DFT results

DFT-r2SCAN predicts that orthorhombic F5OV3 (Pmn2_1) (remark: the magnetic order is undecided) has a net spin moment of 0.89 μB per atom.
DFT-r2SCAN gives rhombohedral LuRbS2 (R-3m) a net spin moment of 0.00 μB per atom.